Computed values

According to r²SCAN+U, Co3(BO3)(PO4) (Cm) has an energy above hull of 5 meV/atom and a density of 4.14 g/cm³.